Simulation summary

With Meep, on r2SCAN, we obtain for tetragonal Al8Mn4Lu (I4/mmm) a contrast of the mask's dense lines of 91.6 % and a mask's difference in best focus between two pitches of 10.9 nm. Calculations on orthorhombic ScMn2O5 (Cmcm) with Meep, on r2SCAN yield a contrast of the mask's dense lines of 99.7 % and a mask's difference in best focus between two pitches of 6.9 nm.